Calculated properties

- PtGe64 [R-3m]: DFT-r2SCAN net magnetic moment per formula unit 0.00 μB
- Mg3Mo2O9 [Pnma]: DFT-r2SCAN net magnetic moment 0.00 μB/formula unit
- PdAs2Se2 [R-3m]: r2SCAN+rVV10 net magnetic moment 0.00 μB/formula unit
- orthorhombic La2CoO4 [Cmce]: r2SCAN+U net magnetic moment per formula unit 0.00 μB
- CaPt2Ge2 [P4/nmm]: DFT-r2SCAN total magnetic moment 0.00 μB per formula unit
- TaCu3Po4 [P-43m]: DFT-r2SCAN magnetic moment 0.00 μB per formula unit
- Li2BiNbO6 [R3]: r2SCANh total magnetic moment per formula unit 0.00 μB
- La2Mn2O3Se2 [I4/mmm]: DFT-HSE06 (remark: not the ground state) total spin moment 10.00 μB/formula unit
- AsPO4 [Cm]: DFT-r2SCAN net moment 0.00 μB per formula unit
- Cu2Sb-type manganese aluminum germanide [P4/nmm]: DFT-PBE total spin moment 1.96 μB/formula unit
- Fe4Pt3Pd [P-1]: DFT-PBEsol (remark: another spin order may be lower) total spin moment 12.95 μB/formula unit
- MgVO3 [Cmcm]: rSCAN (remark: other calculations of this phase find no net moment) net moment 1.0 μB per formula unit
- Rb2MoO3(SeO3) [Pnma]: DFT-r2SCAN magnetic moment per formula unit 0.00 μB
- MgS2 [Pa-3]: DFT-r2SCAN total magnetic moment 0.00 μB/formula unit
- Ca4MgAgSi2 [I4/mcm]: DFT-r2SCAN magnetic moment 0.00 μB per formula unit
- K2Fe3ZrF12 [R-3m]: DFT-r2SCAN (remark: another spin order may be lower) total spin moment 4.00 μB/formula unit
- Fr2ReI6 [Fm-3m]: r2SCAN+rVV10 net moment 0.00 μB/formula unit
- HfTiVS6 [P3m1]: HSE12s (remark: another spin order may be lower) total spin moment 1.00 μB per formula unit
- gallium monoarsenide: r2SCAN+rVV10 magnetic moment 0.00 μB per formula unit
- Nb3P4 [P63/mmc]: r2SCAN+rVV10 magnetic moment 0.00 μB per formula unit
- U2B2N [P-6m2]: DFT-r2SCAN net magnetic moment 2.79 μB/formula unit
- CdMoN2 [P63mc]: r2SCAN+rVV10 magnetic moment per formula unit 0.00 μB
- Tl2HfTe3 [P21/m]: r2SCAN+rVV10 total magnetic moment per formula unit 0.00 μB
- barium nickel niobate [P-3m1]: LDA+U (remark: other calculations of this phase find no net moment) total spin moment per formula unit 2.00 μB
- LiBa2BrO6 [Fm-3m]: DFT-r2SCAN total spin moment per formula unit 0.00 μB
- Fe4GaGe [P-62m]: DFT-r2SCAN magnetic moment per formula unit 9.22 μB
- Mg2Zr3Sn3N [P63/mcm]: DFT-r2SCAN total magnetic moment 0.00 μB per formula unit
- U3Si [I4/mcm]: RPBE net magnetic moment 0.00 μB/formula unit
- praseodymium(III) phosphate [I41/amd]: DFT-r2SCAN (remark: 4f moments left out) net moment per formula unit 0.00 μB
- Li2AuSn [F-43m]: DFT-r2SCAN magnetic moment 0.00 μB per formula unit
- Be3In2O4 [Pca21]: DFT-r2SCAN total magnetic moment 0.00 μB per formula unit
- ZnInGaSe4 [I-4]: r2SCAN+rVV10 total magnetic moment 0.00 μB per formula unit